We ran AM05 on rhombohedral cesium germanium trichloride (R3m, rhombohedral) and found that its unit-cell volume (hexagonal axes) is 497.8 Å³, its number of formula units Z is 3 and its volume per atom is 33.19 Å³. We ran GGA-PBEsol on Pt3HfSi4 (Pm, monoclinic) and found that its unit-cell volume (8 atoms) is 128.4 Å³ and its volume per atom is 16.06 Å³. We ran GGA-PBE on SnAuY (P63mc, hexagonal) and found that its unit-cell volume is 143.2 Å³ and its number of atoms in the cell is 6. We ran GGA-PBEsol on AuTaCl6 (R-3) and found that its unit-cell volume (hexagonal axes) is 567.5 Å³, its number of atoms in the cell is 24 and its volume per atom is 23.65 Å³. We ran r2SCAN+rVV10 on AgScTe2 (P-3m1) and found that its unit-cell volume is 104.5 Å³ and its number of atoms in the cell is 4. We ran PET-OMat-S (machine-learned potential) on KCs (Pm-3m, cubic) and found that its unit-cell volume is 184.2 Å³ and its number of formula units Z is 1. When rhodium metal (Fd-3m, cubic) is calculated with PET-OMat-S (machine-learned potential), the unit-cell volume is 360.8 Å³, the number of atoms in the cell is 24 and the volume per atom is 15.03 Å³. We ran r²SCAN on Cs16IF15 (Fm-3m, cubic) and found that its unit-cell volume is 3379 Å³ and its number of formula units Z is 4. When Cr2SbBr2I (Pmm2, orthorhombic) is calculated with LDA, the unit-cell volume (6 atoms) is 150.7 Å³. When ZrSiC2 (P63mc) is calculated with GGA-PBEsol, the unit-cell volume (8 atoms) is 104.9 Å³. We ran r²SCAN on Al2PdRh (Fm-3m, cubic) and found that its unit-cell volume (Z = 4) is 219.7 Å³. When ordered Hf1.5Zr0.5Rh (P4mm, tetragonal) is calculated with GGA-PBEsol, the unit-cell volume (6 atoms) is 109.7 Å³. We ran r²SCAN on In8La3Ca (R3m, rhombohedral) and found that its unit-cell volume (hexagonal axes) is 979.6 Å³ and its number of formula units Z is 3. We ran r²SCAN on ZrP (R3m) and found that its unit-cell volume (hexagonal axes, Z = 6) is 224.5 Å³. We ran PET-OMAD-S+D3(BJ) (machine-learned potential) on AlB7N8 (Amm2, orthorhombic) and found that its unit-cell volume (Z = 2) is 304.0 Å³. We ran HSE on ZnBeTe2 (I-42d) and found that its unit-cell volume is 407.0 Å³ and its number of atoms in the cell is 16.